DFT results

According to r2SCAN, Mn2Pt9Cu (space group P4/mmm) has a largest spin moment within a sphere of 4.06 μB.
At the r2SCAN+rVV10 level, Ba3W2O9 (11-23) [R-3c] with a PrHg (110) [Pm-3m] overlayer (remark: this method failed a lab check: work of separation) shows a work of separation of 1.30 J/m².
According to r2SCAN, ScGeO (space group P4/nmm) has a magnetic moment of 0.00 μB/atom.
According to r2SCAN, BaSr2CaSe4 (barium strontium calcium selenide) (space group Cmmm) has a calculated smallest direct gap of 2.473 eV.
According to r2SCAN, YPdP (yttrium palladium phosphide) (space group P63/mmc) has a reflectance (450 nm) of 40 %, a reflectance (550 nm) of 47 %, a reflectance (633 nm) of 46 % and a reflectance (650 nm) of 47 %.
According to HSE06, Sr3Fe2ScO9 (strontium iron scandium oxide) (space group P-3m1) has a calculated gap of one spin of 2.28 eV.
At the r2SCAN level, Mg8AgAu2 (space group Immm) shows a wavelength (dip in reflectance) of 650 nm and a reflectance (dip in reflectance) of 65 %.
According to r2SCAN, Ba2As3O6Br (space group P21/m) has an energy above hull of 0.0 meV/atom, a cohesive energy of 4.64 eV/atom and a density of 4.57 g/cm³.
According to r2SCAN+rVV10, LiBaSb (space group P63/mmc) has a mean phonon frequency (Li) of 292 cm-1, a mean phonon frequency (Ba) of 76 cm-1 and a mean phonon frequency (Sb) of 89 cm-1.
At the r2SCAN level, LiNb4O6 (lithium niobium oxide) (space group Pmmm) shows a states at the Fermi level per eV per atom of its element (Nb 4d) of 0.55 and a states at the Fermi level per eV per atom of its element (O 2p) of 0.053.
At the r2SCAN with HSE06 band edges level, the Ta self-interstitial in tantalum(V) nitride (space group Cmcm) (chemical potentials set by the host's decomposition products) (remark: further charges may be stable) shows a formation energy with Fermi level at valence band top (charge +5) of -6.91 eV, a formation energy with Fermi level at valence band top (charge +4) of -5.35 eV, a formation energy with Fermi level at valence band top (charge +3) of -3.53 eV and a formation energy with Fermi level at valence band top (charge +2) of -1.52 eV.
According to r2SCAN, intermetallic Hf2AuAl2 (space group P4/mbm) has a field gradient Vzz (Hf) of -22.1 ×10²¹ V/m², a quadrupole coupling size (Hf) of 1801 MHz, a highest NQR line (Hf) of 386 MHz, a field gradient Vzz (Al) of -1.48 ×10²¹ V/m² and a field gradient's asymmetry (Al) of 0.16.
According to r2SCAN+rVV10, GeAsTeSe glass (atomic ratio Ge:As:Te:Se = 28:29:23:20) (remark: a learned potential made the glass) has a mean Born charge (As) of 0.18 e, a mean Born charge (Ge) of 1.97 e, a mean Born charge (Se) of -1.71 e and a mean Born charge (Te) of -1.13 e.
According to r2SCAN+U, Mn2Rh2S5 (manganese rhodium sulfide) (space group Pca21) has a largest atomic moment of 4.26 μB, a magnetisation of 0.00 T and a lead of parallel spins over the best other order of -92 meV per magnetic atom.
At the HSE06+SOC level, electrons in PbSn3Te4 (lead tin telluride) (space group Cmmm) shows a Seebeck coefficient at 900 K (doping 1e+18 per cm³) of 53 μV/K, a Seebeck coefficient at 900 K (doping 1e+19 per cm³) of -20 μV/K, a Seebeck coefficient at 900 K (doping 1e+20 per cm³) of -185 μV/K and a Seebeck coefficient at 900 K (doping 1e+21 per cm³) of -115 μV/K.
At the PBEsol+DMFT level, ZnNbF6 (space group P312) (at 10 GPa) shows a largest lasting moment of a d shell in the paramagnet of 0.932 μB and a largest instantaneous moment of a d shell of 1.334 μB.
According to HSE06, YCoAs2 (yttrium cobalt arsenide) (space group P4/nmm) has a sizes of the largest moments within atomic spheres (Co) of 1.65 μB.
According to r2SCAN+rVV10, Mg3Sb2 (space group P-3m1) has a rms displacement at 298 K (Mg, c) of 0.132 Å, a rms displacement at 298 K (Mg, perpendicular to c) of 0.134 Å, a rms displacement at 298 K (Sb, c) of 0.104 Å and a rms displacement at 298 K (Sb, perpendicular to c) of 0.113 Å.
At the r2SCAN level, substitutional Pb on the Bi site (site 1 of 2) in rhombohedral barium bismuthate (1 out of 6) shows a lattice constant a of 6.173 Å, a lattice constant c of 14.96 Å, a mean distance from the doped site to its 6 nearest neighbours of 2.185 Å and a change in volume per atom of -0.738 %.
At the r2SCAN level, intermetallic VNiPt2 (space group I4/mmm) shows a magnetic moment of 0.00 μB/atom.
According to r2SCAN, Sc6Ag2CO (space group Fm-3m) has an electrons per atom (filled shells, Sc 3d) of 1.8, a band centre from the Fermi level (filled shells, Sc 3d) of -1.83 eV, an electrons per atom (filled shells, Ag 4d) of 9.7, a band centre from the Fermi level (filled shells, Ag 4d) of -4.85 eV, an electrons per atom (filled shells, C 2p) of 3.5 and a band centre from the Fermi level (filled shells, C 2p) of -2.91 eV.
At the r2SCAN level, Sc2RhAs2 (scandium rhodium arsenide) (space group P63/mmc) shows a density of 6.25 g/cm³.
At the r2SCAN+rVV10 level, Tl2CdI2Cl2 (space group I4/mmm) shows a quadrupole coupling size (I) of 326 MHz, a highest NQR line (I) of 97.9 MHz, a field gradient Vzz (Cl) of 10.5 ×10²¹ V/m², a field gradient's asymmetry (Cl) of 0.18, a quadrupole coupling size (Cl) of 20.8 MHz and a highest NQR line (Cl) of 10.4 MHz.
At the HSE06 level, InB6As7 (space group R3) shows an electron effective mass of 0.31 m_e.
According to r2SCAN, K2CdCl3F (space group Immm) has a r2SCAN gap without the coupling of 4.27 eV.
At the LDA level, substitutional As on the N site (site 3 of 3) in Ga4N3P (space group Pm) (1 out of 12) (remark: doubtful: it includes the strain energy of another functional's geometry) shows a substitution energy of 1.92 eV.
According to r2SCAN, CuZr32Te31 (copper zirconium telluride) (space group Cm) (remark: the magnetic order is undecided) has a largest atomic moment of 0.28 μB, a magnetisation of 0.00 T, a size of the spin polarisation at Fermi level of 0.00 % and a lead of parallel spins over the best other order of -3 meV per magnetic atom.
At the r2SCAN+rVV10 level, Y4AgBiS8 (yttrium silver bismuth sulfide) (space group R3m) (T/K = 300) shows a frequency below which heat is carried in 100 nm grains (50%) of 35 cm-1 and a frequency below which heat is carried in 100 nm grains (90%) of 148 cm-1.
At the PET-MAD-S 1.6 (machine-learned potential) level, Li2CaSiSe4 (space group I-4) shows a volume of 26.0 Å³/atom.
At the r2SCAN level, Ca2NiC2 (space group C2/c) shows a permittivity at 633 nm (ε1) of 4.8 and a permittivity at 633 nm (ε2) of 3.4.
At the r2SCAN+U level, Cd5V3O(PO4)6 (space group C2/c) shows a nearest neighbours (P–O) of 1.52 Å, a nearest neighbours (V–O) of 1.60 Å and a nearest neighbours (Cd–O) of 2.23 Å.
At the r2SCAN+rVV10 level, Pn-3m SiC2N4(111) on P-3m1 BaMg2Bi2(0001) shows a shortest distance across of 1.97 Å.